Computed values

Compound, Symmetry, System, Theory, Remark, Result
"orthorhombic Na2S5(110)/tetragonal AlGaAs2(100) [zincblende (110)], lattice match 2", -, -, r2SCAN+rVV10, -, work of separation 0.606 J/m^2; minimum atom–atom distance between film and substrate 2.20 Å; interfacial dipole energy -1.45 eV
Zr2CoN, Cmcm, -, DFT-r2SCAN, -, magnetic moment 0.00 μB/atom
In2AlAsSe3, "Cm, No. 8", -, r2SCAN + SOC, "The undoped crystal's own electrons and holes change the coefficient by 10 μV/K or more up to 10¹⁸ per cm³ at 900 K, and the second set's often at heavier doping and lower temperature too. Those values hang on the gap, and on giving electrons and holes the same relaxation time. r2SCAN usually makes a gap too narrow. HSE06 gives these bands a gap of 1.36 eV", Seebeck coefficient α at 600 K without doping -524 μV K⁻¹; Seebeck coefficient α at 900 K without doping -358 μV K⁻¹
LiZn(CO3)(OH), "Pmn2_1, No. 31", -, DFT-r2SCAN, -, calculated minimum direct energy gap 4.51 eV
WAl3, "Pmm2, No. 25", "neutral vacant Al site (Va_Al) (site 1 of 3), supercell size: 32 atoms", DFT-HSE06, -, N(E) within ~0.4 eV of E_F 0.284 states/eV per atom
Ca2(CN2)F2, "P-3m1, No. 164", electron transport, HSE06 + SOC, -, Seebeck coefficient at 900 K and a carrier concentration of 1e+18 cm⁻³ -597 μV K⁻¹; Seebeck coefficient at 900 K and a carrier concentration of 1e+19 cm⁻³ -399 μV K⁻¹; Seebeck coefficient at 900 K and a carrier concentration of 1e+20 cm⁻³ -209 μV K⁻¹; Seebeck coefficient at 900 K and a carrier concentration of 1e+21 cm⁻³ -56 μV K⁻¹
Pd9Pt2Sb, "P4/mmm, No. 123", -, DFT-r2SCAN, -, Pd 4d PDOS at E_F (states/eV/Pd atom) 0.93; Pt 5d PDOS at E_F (states/eV/Pt atom) 1.34; Sb 5s PDOS at E_F (states/eV/Sb atom) 0.073; Sb 5p PDOS at E_F (states/eV/Sb atom) 0.27
MnCr2O8, "P-3, No. 147", "2D form, 2 monolayers", r2SCAN+rVV10, -, maximum atom-resolved spin moment 2.518 Bohr magnetons
YNi4Ga2Al, R-3m, -, DFT-r2SCAN, -, calculated E_gap 0.00 eV
TbAuBi2, "P4/nmm, No. 129", -, DFT-r2SCAN, -, density 12.33 g/cc; energy above the lowest-energy combination of other phases 73 meV atom⁻¹; DOS at E_F 0.33 per eV per atom
Sr2SnO2SeS, "Cm, No. 8", "+1% (100) biaxial strain, out-of-plane dimension fixed", DFT-r2SCAN, -, average nearest-neighbor distance ⟨d_NN⟩ 2.329 Å; shortest center-to-vertex distance in the Sn coordination polyhedron 1.986 Å; longest Sn bond length in the first coordination shell 1.988 Å
bcc Li(110)/trigonal ThCu2P2(0001), -, -, r2SCAN+rVV10, -, minimum atom–atom distance between film and substrate 2.42 Å; interfacial dipole energy -1.18 eV
RbCrP2Se4S3, C2, -, r2SCAN+rVV10, -, calculated minimum direct energy gap 1.97 eV
SrCaF4, I41/amd, -, DFT-r2SCAN, -, "single-axis rms displacement u_rms (Sr, 298 K) 0.080 Å; single-axis rms displacement u_rms (Ca, 298 K) 0.083 Å; single-axis rms displacement u_rms (F, 298 K) 0.099 Å"
La14Co3Au6, P3m1, -, DFT-r2SCAN, -, total spin moment M_spin with spin–orbit coupling (SOC) 0.36 μB per formula unit
Cs2KZrOF5, "I4mm, No. 107", "neutral H interstitial (H_i), supercell size: 30 atoms", DFT-PBEsol, -, total magnetization of the cell 0.999 Bohr magnetons; maximum atom-resolved spin moment 0.568 Bohr magnetons
BaCa2As2, "P-3m1, No. 164", hole-type charge carriers, r2SCAN + SOC, -, Seebeck coefficient at 900 K and a carrier concentration of 1e+18 cm⁻³ 837 μV K⁻¹; Seebeck coefficient at 900 K and a carrier concentration of 1e+19 cm⁻³ 640 μV K⁻¹; Seebeck coefficient at 900 K and a carrier concentration of 1e+20 cm⁻³ 442 μV K⁻¹; Seebeck coefficient at 900 K and a carrier concentration of 1e+21 cm⁻³ 246 μV K⁻¹
LiTi2O4, "P2/m, No. 10", -, r2SCAN+U, -, free-carrier plasma frequency 0.72 eV; RMS Fermi velocity 1.90 ×10⁵ m/s; product of resistivity and mean free path 192 ×10⁻¹⁶ Ω m²; lowest free-carrier plasma energy 0.47 eV; Drude plasma energy (maximum over directions) 0.95 eV; resistivity–mean free path product along the best axis 118 ×10⁻¹⁶ Ω m²
magnesium aluminate spinel, -, "N substituting for O (N_O), in the growth regime where the defect forms most readily", r2SCAN with HSE06 band edges, -, formation energy (E_F = E_g/2) 2.24 eV
Zr5Sn3S, "P6_3/mcm, No. 193", -, DFT-r2SCAN, -, shear elastic modulus 76 GPa; elastic modulus 188 GPa
Rb2CuTaSe4, "Fddd, No. 70", -, r2SCAN+rVV10, -, shear elastic modulus 9.5 GPa; elastic modulus 24.8 GPa; Poisson ratio (ν) 0.31; density 5.02 g/cc; B 19.8 GPa; universal elastic anisotropy index 2.9
Zr3GeO8, "I-42m, No. 121", "Cl substituting for O (Cl_O), 8i site at (0.21, 0.21, 0.41), under the growth conditions most favorable for the defect", r2SCAN with HSE06 band edges, further charges may be stable, formation energy (E_F = E_g/2) 1.93 eV
InF3 (indium fluoride), "R-3c, No. 167", -, DFT-r2SCAN, -, incompressibility 20 GPa
CuSe2O5 (copper diselenite), "C2/c, No. 15", -, r2SCAN+rVV10, -, 46 component of the elastic stiffness tensor in Voigt notation -3.2 GPa
C13H13NO, "P-1, No. 2", -, r2SCAN+rVV10, -, 44 component of the elastic stiffness tensor in Voigt notation 3.3 GPa; 55 component of the elastic stiffness tensor in Voigt notation 9.4 GPa; 66 component of the elastic stiffness tensor in Voigt notation 10.1 GPa; 14 component of the elastic stiffness tensor in Voigt notation -0.2 GPa; 15 component of the elastic stiffness tensor in Voigt notation -1.9 GPa; 16 component of the elastic stiffness tensor in Voigt notation -0.6 GPa
PdCrGeO6, "P4_2nm, No. 102", -, DFT-r2SCAN, -, principal EFG component V_zz at the Cr site -9.11 ×10²¹ V/m²; η of the EFG at Cr 0.23; magnitude of e²qQ/h at the Cr site 33.0 MHz; frequency of the uppermost Cr NQR line 16.7 MHz; principal EFG component V_zz at the Ge site -2.38 ×10²¹ V/m²; η of the EFG at Ge 0.97
K4CdP2, "R-3m, No. 166", -, r2SCAN+rVV10 shifted to the HSE06 gap, -, index of refraction at 589 nm for light polarized perpendicular to the c-axis 2.35; refractive index n in the crystallographic c direction at λ = 589 nm 3.34
Mo2O3 (molybdenum(III) oxide), "P6_322, No. 182", -, r2SCAN+U, -, maximum altermagnetic spin splitting 0.30 eV; avg. altermagnetic splitting ΔE_avg 0.030 eV; energy of the lowest non-altermagnetic order relative to the lowest altermagnetic order 39.9 meV per magnetic atom
Cu2HgSiS4, "Pmn2_1, No. 31", "Mn substituting for Si (Mn_Si), 1/4 substitution", r2SCAN+rVV10, -, energy of substitution 0.41 eV
LaRh3BP, "Cmcm, No. 63", -, DFT-r2SCAN, -, unscreened free-carrier plasma energy ħω_p 2.25 eV; minimum unscreened plasma energy over polarizations 2.05 eV; lowest plasmon energy 14.59 eV; solar energy absorption of an opaque layer 51 %; fraction of daylight transmitted by a 10-nm-thick film 26 %; energy width ΔE of the hyperbolic window 0.00 eV
KMnO4 (potassium permanganate), "Pnma, No. 62", -, DFT-r2SCAN, -, 11 component of the elastic stiffness tensor in Voigt notation 33.9 GPa; 12 component of the elastic stiffness tensor in Voigt notation 18.9 GPa; 13 component of the elastic stiffness tensor in Voigt notation 13.4 GPa; 22 component of the elastic stiffness tensor in Voigt notation 29.6 GPa; 23 component of the elastic stiffness tensor in Voigt notation 8.9 GPa; 33 component of the elastic stiffness tensor in Voigt notation 43.2 GPa
Sb2SiSe5, P-1, -, r2SCAN+rVV10, -, V/N 27.8 A^3/atom